gold chromium tin selenide (AuCrSnSe3) [Cmcm] by DFT-r2SCAN => Au a-axis RMS displacement at 298 K 0.154 Å, rms displacement u_rms of Au along [010] at T = 298 K 0.127 Å, rms displacement of Au along c at 298 K 0.092 Å, Cr a-axis RMS displacement at 298 K 0.091 Å, rms displacement u_rms of Cr along [010] at T = 298 K 0.111 Å, rms displacement of Cr along c at 298 K 0.093 Å
manganese hafnium sulfide (Mn2Hf3S8) [C2/m] by DFT-r2SCAN => S a-axis RMS displacement at 298 K 0.099 Å, rms displacement u_rms of S along [010] at T = 298 K 0.097 Å, rms displacement of S along c at 298 K 0.096 Å
α-SnO [P4/nmm] by r2SCAN+rVV10 => rms displacement of Sn along c at 298 K 0.125 Å, rms thermal displacement of Sn atoms normal to the c axis at 298 K 0.088 Å, rms displacement of O along c at 298 K 0.146 Å, rms thermal displacement of O atoms normal to the c axis at 298 K 0.088 Å
Fe-Co compound FeCo3 [P4/mmm] by DFT-r2SCAN => rms displacement of Fe along c at 298 K 0.060 Å, rms thermal displacement of Fe atoms normal to the c axis at 298 K 0.058 Å, rms displacement of Co along c at 298 K 0.062 Å, rms thermal displacement of Co atoms normal to the c axis at 298 K 0.063 Å